Q: What does PBE give for LaH3 (Fm-3m)?
A: The volume of the unit cell is 173.4 Å³, the number of formula units Z is 4 and the volume per atom is 10.84 Å³.

Task: estimate the spline MEAM (force field) result for molybdenum (Mo).
Answer: volume of the unit cell 31.78 Å³ and number of atoms in the cell 2

Task: estimate the r2SCAN result for ZrPd4Zn2Ga (No. 123).
Answer: volume of the unit cell (8 atoms) 122.0 Å³ and volume per atom 15.25 Å³

Task: estimate the r2SCAN result for Ti3Si (I-4).
Answer: volume of the unit cell (Z = 8) 520.6 Å³ and volume per atom 16.27 Å³

Task: estimate the PBEsol result for AuB (No. 139).
Answer: volume of the unit cell (Z = 4) 113.1 Å³

Task: estimate the PBE+D3(BJ) result for Mo2S3Se (No. 156).
Answer: volume of the unit cell 107.1 Å³ and number of atoms in the cell 6

Q: What does PBEsol give for TiAl (P3m1)?
A: The volume of the unit cell (Z = 5) is 163.5 Å³.

Task: estimate the r2SCAN result for PdAgN2 (No. 194).
Answer: volume of the unit cell (8 atoms) 100.6 Å³

Q: What does r2SCAN give for RhCu3Al3 (R3m)?
A: The volume of the unit cell (hexagonal axes, 21 atoms) is 283.3 Å³.

Q: What does LDA give for Cs2AgAuTiS4 (C222)?
A: The volume of the unit cell is 454.5 Å³ and the number of atoms in the cell is 18.

Task: estimate the r2SCAN result for LiLaRh4B4 (No. 22).
Answer: volume of the unit cell 572.0 Å³ and number of formula units Z 4

Q: What does PBE give for Dy2SmMn2Ge2 (Pbcm)?
A: The volume of the unit cell (Z = 4) is 599.2 Å³ and the volume per atom is 21.40 Å³.

Q: What does PBEsol give for Zr2GeSiTe2 (No. 115)?
A: The volume of the unit cell is 126.1 Å³, the number of formula units Z is 1 and the volume per atom is 21.02 Å³.

Task: estimate the PET-MAD-S 1.6 (machine-learned potential) result for WTi3C4 (R-3m).
Answer: volume of the unit cell (hexagonal axes, 24 atoms) 245.9 Å³

Task: estimate the r2SCAN result for BaTaS3 (P63/mmc).
Answer: volume of the unit cell 236.7 Å³, number of atoms in the cell 10 and volume per atom 23.67 Å³

Task: estimate the PBEsol result for Au2CuSn3 (No. 63).
Answer: volume of the unit cell 509.3 Å³, number of atoms in the cell 24 and volume per atom 21.22 Å³

Task: estimate the HSE06 result for Pb4ZnS5 (I4).
Answer: volume of the unit cell 500.5 Å³, number of atoms in the cell 20 and volume per atom 25.03 Å³

Q: What does optB86b-vdW give for antifluorite dilithium selenide?
A: The volume of the unit cell is 214.2 Å³ and the number of atoms in the cell is 12.

Task: estimate the MACE-MPA-0 (machine-learned potential) result for Sc2GeSiO7 (Cm).
Answer: volume of the unit cell 271.7 Å³ and number of formula units Z 2

Task: estimate the r2SCAN+rVV10 result for Cs2Sn2O3 (No. 62).
Answer: volume of the unit cell 733.0 Å³, number of formula units Z 4 and volume per atom 26.18 Å³

Task: estimate the r2SCAN result for Li3Ga3Ge2Si (No. 115).
Answer: volume of the unit cell (Z = 2) 311.2 Å³ and volume per atom 17.29 Å³

Q: What does r2SCAN give for copper selenophosphate (Cu3PSe4) (No. 215)?
A: The volume of the unit cell is 164.0 Å³, the number of formula units Z is 1 and the volume per atom is 20.50 Å³.

Q: What does r2SCAN give for Nb4CN3 (No. 65)?
A: The volume of the unit cell is 174.6 Å³ and the number of formula units Z is 2.

Q: What does HSE06+D3(BJ) give for InAlTe3 (C2/m)?
A: The volume of the unit cell (Z = 4) is 624.4 Å³.

Q: What does PBEsol give for Sr2PtAg (No. 160)?
A: The volume of the unit cell (hexagonal axes) is 404.7 Å³ and the number of atoms in the cell is 12.

Task: estimate the PBEsol result for Ge6C5 (No. 12).
Answer: volume of the unit cell 254.3 Å³ and number of atoms in the cell 22

Q: What does PBE give for TaN (P63/mmc)?
A: The volume of the unit cell (Z = 2) is 43.05 Å³ and the volume per atom is 10.76 Å³.

Q: What does HSE06 give for CdZnGe2Bi4 (No. 82)?
A: The volume of the unit cell is 531.9 Å³ and the number of atoms in the cell is 16.

Q: What does PBE give for RuNiCu2 (No. 8)?
A: The volume of the unit cell (8 atoms) is 98.29 Å³ and the volume per atom is 12.29 Å³.

Q: What does PBE give for LiFeCl3 (No. 194)?
A: The volume of the unit cell (Z = 2) is 311.5 Å³.

Q: What does PBEsol give for rock-salt caesium bromide (No. 225)?
A: The volume of the unit cell is 373.3 Å³, the number of atoms in the cell is 8 and the volume per atom is 46.66 Å³.

Q: What does r2SCAN give for Sc6MoO12 (No. 148)?
A: The volume of the unit cell (hexagonal axes) is 649.0 Å³ and the number of atoms in the cell is 57.